Calculated properties

monoclinic Fr₂Rb₂CuO₂ [C2/m] by r2SCAN+rVV10 -> unit cell volume (14 atoms) 541.9 Å³, volume per atom 38.71 Å³